MoOCl2 in C2/m / revPBE (remark: it relaxed far from the starting structure) / cell volume V: 426.9 Å³ / number of formula units Z: 4